Calculated properties

Compound; Space group; Theory; Result
B2 YIr; Pm-3m; DFT-r2SCAN; direction-averaged ρλ 22.48 10⁻¹⁶ Ω m²
ZnRh2Nb; P4/mmm, #123; DFT-PBEsol; "direction-averaged ρλ 6.395 10⁻¹⁶ Ω m²; in-plane ρλ product 6.325 10⁻¹⁶ Ω m²; (ρλ)_c 6.541 10⁻¹⁶ Ω m²; Poisson's ratio (Hill) 0.356; aggregate compressional wave velocity VP 5.394 km/s; aggregate shear-wave velocity VS 2.549 km/s"